compound, symmetry, theory, E(VB) − E(VB−1) [eV]
Na2CuInF8, P-1, r2SCAN, 0.09
Al4B6O15, R3, r2SCAN, 0.31
CaSeF6, R-3, r2SCAN, 2.18
Rb2AgPBr6, Fm-3m, r2SCAN+rVV10, 1.08
RbAg3ZrS4, P-43m, r2SCAN+rVV10, 0.00
barium thiosilicate, P21/c, r2SCAN+rVV10, 0.00
yttrium oxyselenide, P-3m1, r2SCAN, 0.00
Rb3K3MgBr8, R-3m, r2SCAN+rVV10, 0.00
K2CuMgBr5, Cmc21, r2SCAN+rVV10, 0.00
HoYCu2O4, P-3m1, r2SCAN, 0.00
Ba5Ti2As6, Pbam, r2SCAN+rVV10, 0.11
C6H8BaO10S2, P-1, r2SCAN+rVV10, 0.11